| Crystal | Symmetry | System | Method | Result |
|---|---|---|---|---|
| CuMgP | Pnma, orthorhombic | 300 K | r²SCAN | lattice thermal conductivity κ_L of an individual 100 nm crystallite along the a axis 1.9 W/m·K; lattice thermal conductivity along the b axis within a single 100 nm grain 2.0 W/m·K; c-axis κ_ph within one 100 nm crystallite 1.8 W/m·K |
| CoCr2Se4 | C2/m | at 600 K | r²SCAN | lattice thermal conductivity κ_L of an individual 100 nm crystallite along the a axis 1.1 W/m·K; lattice thermal conductivity along the b axis within a single 100 nm grain 1.7 W/m·K; c-axis κ_ph within one 100 nm crystallite 1.6 W/m·K |
| NiSi₃P₄ | I4̄2m, tetragonal | 300 K | r²SCAN | lattice thermal conductivity κ_L of an individual 100 nm crystallite along the a axis 18 W/m·K; lattice thermal conductivity along the b axis within a single 100 nm grain 18 W/m·K; c-axis κ_ph within one 100 nm crystallite 14 W/m·K |
| MgAgLaTe₃ | P2₁/m, monoclinic | 300 K | r2SCAN+rVV10 | lattice thermal conductivity κ_L of an individual 100 nm crystallite along the a axis 0.58 W/m·K; lattice thermal conductivity along the b axis within a single 100 nm grain 1.1 W/m·K; c-axis κ_ph within one 100 nm crystallite 0.53 W/m·K |
| BiCa₂Ba₂PO | I4mm, tetragonal | 600 K | r2SCAN+rVV10 | lattice thermal conductivity κ_L of an individual 100 nm crystallite along the a axis 1.4 W/m·K; lattice thermal conductivity along the b axis within a single 100 nm grain 1.4 W/m·K; c-axis κ_ph within one 100 nm crystallite 0.48 W/m·K |
| lithium tartrate | Cc, monoclinic | 300 K | r2SCAN+rVV10 | c-axis κ_ph within one 100 nm crystallite 1.1 W/m·K |
| tin(IV) fluoride | I4₁/a, tetragonal | 600 K | r²SCAN | lattice thermal conductivity κ_L of an individual 100 nm crystallite along the a axis 1.7 W/m·K; lattice thermal conductivity along the b axis within a single 100 nm grain 1.7 W/m·K; c-axis κ_ph within one 100 nm crystallite 2.6 W/m·K |
| Ba₇SnB₆O₁₈ | R3̄, rhombohedral | 600 K | r²SCAN | lattice thermal conductivity κ_L of an individual 100 nm crystallite along the a axis 0.75 W/m·K; lattice thermal conductivity along the b axis within a single 100 nm grain 0.75 W/m·K; c-axis κ_ph within one 100 nm crystallite 0.86 W/m·K |
| RbAuS | Cmcm | at 300 K | r2SCAN+rVV10 | lattice thermal conductivity κ_L of an individual 100 nm crystallite along the a axis 1.5 W/m·K; lattice thermal conductivity along the b axis within a single 100 nm grain 0.68 W/m·K; c-axis κ_ph within one 100 nm crystallite 1.2 W/m·K |
| Sr2Bi2O2S3 | C2/m | at 300 K | r²SCAN | lattice thermal conductivity κ_L of an individual 100 nm crystallite along the a axis 0.94 W/m·K; lattice thermal conductivity along the b axis within a single 100 nm grain 2.5 W/m·K; c-axis κ_ph within one 100 nm crystallite 0.76 W/m·K |
| Sr₂AlCO₃F₅ | P2₁/c, monoclinic | 300 K | r²SCAN | lattice thermal conductivity κ_L of an individual 100 nm crystallite along the a axis 1.4 W/m·K; lattice thermal conductivity along the b axis within a single 100 nm grain 1.2 W/m·K; c-axis κ_ph within one 100 nm crystallite 1.6 W/m·K |
| MnMg₂F₆ | P3̄1m, trigonal | 300 K | r2SCAN+U | lattice thermal conductivity κ_L of an individual 100 nm crystallite along the a axis 6.6 W/m·K; lattice thermal conductivity along the b axis within a single 100 nm grain 6.6 W/m·K; c-axis κ_ph within one 100 nm crystallite 5.1 W/m·K |
| Nb₃Rb₂Cl₉ | C2/m, monoclinic | 600 K | r2SCAN+rVV10 | lattice thermal conductivity κ_L of an individual 100 nm crystallite along the a axis 0.37 W/m·K; lattice thermal conductivity along the b axis within a single 100 nm grain 0.26 W/m·K; c-axis κ_ph within one 100 nm crystallite 0.32 W/m·K |
| Ba₃GeS₅ | Pnma, orthorhombic | 300 K | r2SCAN+rVV10 | lattice thermal conductivity κ_L of an individual 100 nm crystallite along the a axis 0.64 W/m·K; lattice thermal conductivity along the b axis within a single 100 nm grain 0.75 W/m·K; c-axis κ_ph within one 100 nm crystallite 0.75 W/m·K |
| CaSr₅O₆ | C2/m, monoclinic | 300 K | r²SCAN | lattice thermal conductivity κ_L of an individual 100 nm crystallite along the a axis 3.8 W/m·K; lattice thermal conductivity along the b axis within a single 100 nm grain 3.7 W/m·K; c-axis κ_ph within one 100 nm crystallite 3.7 W/m·K |
| YAg3P2S8 | C2/c | at 300 K | r²SCAN | lattice thermal conductivity κ_L of an individual 100 nm crystallite along the a axis 0.47 W/m·K; lattice thermal conductivity along the b axis within a single 100 nm grain 0.53 W/m·K; c-axis κ_ph within one 100 nm crystallite 0.60 W/m·K |